First-principles data

Compound; Space group; Functional; Result
AlRhPdTa; I4/mmm; DFT-r2SCAN; enthalpy of formation -0.73 eV/atom
Bi2SiO5; Cmc21; r2SCANh; "theoretical smallest valence-to-conduction band separation at the same k-point 4.04 eV; theoretical electronic band gap Eg with SOC included 3.70 eV; density 7.87 g/cm³; formation energy with respect to competing phases 14 meV atom⁻¹"